Computed values

| Crystal | Symmetry | System | Functional | Remark | Computed energy gap [eV] |
|---|---|---|---|---|---|
| monoclinic BiYO₄ | C2/c | - | GW (G₀W₀@r2SCAN) | - | 2.37 |
| orthorhombic Ba₈Sb₃As | Amm2 | - | GAM | - | 0.00 |
| monoclinic Li₂GeSeTe | P2₁/m | - | DFT-LDA | - | 0.86 |
| Ti2Fe2Ir2AlGa | P-4m2 | 2 + 2 superlattice | DFT (PBEsol) | doubtful: the gap is so narrow that the bands may be crossed or inverted | 0.03 |
| cubic GaMn₄Se₈ | F4̄3m | - | HSE06 hybrid DFT | - | 0.00 |
| Ca5PbS6 | C2/m | - | HSE06 hybrid DFT | - | 3.34 |
| orthorhombic Fe₂CaGe₃ | Cmcm | - | r2SCAN meta-GGA | - | 0.00 |
| BaAgP | P-6m2 | - | HSE06 hybrid DFT | - | 0.68 |
| monoclinic SnPdS₄ | P2/m | - | HSE06 hybrid DFT | - | 1.01 |
| NbCo4Cu | F-43m | - | WC | - | 0.00 |
| CsMnCoCl6 | P312 | - | r2SCAN meta-GGA | doubtful: the run may have ended in a false, metastable or unconverged electronic or spin state | 0.00 |
| ScPdIn2 | - | (001) film, about 11 Å thick (on the ordered crystal's own axes), with Sn for the outermost In | DFT (PBEsol) | - | 0.00 |
| monoclinic SrO₂ | C2/c | - | DD-RSH-CAM | - | 7.62 |
| monoclinic PuAcN₂I | P2₁/m | - | HSE06 hybrid DFT | - | 1.87 |
| PbSnO4 | Cmmm | - | r2SCAN0 | - | 2.58 |
| K2SeBr4 | I4/mmm | - | r2SCAN+rVV10 | - | 1.96 |
| TbY2AuZn2 | P-3m1 | - | HSE06 hybrid DFT | - | 0.00 |
| orthorhombic PaMnRbS₃ | Cmcm | - | HSE06 hybrid DFT | - | 0.00 |
| monoclinic Cd₂Cs₄GeSiTe₈ | Cc | - | HSE06 hybrid DFT | - | 1.33 |
| monoclinic Al₈Pt₄IrCo | C2/m | -2.4% biaxial strain parallel to (010), zero out-of-plane strain | HSE06 hybrid DFT | - | 0.00 |
| monoclinic Ni₂Cu₄SiGeO₁₀ | Cm | uniaxial strain ∥ [001]: +0.75% | DFT (PBEsol) | - | 0.00 |
| tetragonal SnAg₂MgS₄ | P4̄2m | - | r2SCAN0 | - | 2.63 |
| rhombohedral PtMo₃SeS₃Te₄ | R3m | - | MVS | - | 0.00 |
| cubic SnMg₆O₈ | Fm3̄m | - | HSE06 hybrid DFT | - | 5.57 |